First-principles data

Within LDA, cubic ordered BeTe₀.₇₅S₀.₂₅ [P-43m] (remark: doubtful: it includes the strain energy of another functional's geometry) is found to have an energy of mixing ΔE_mix (reference states: BeTe and BeS, both in space group F-43m) of 65.88 meV per atom.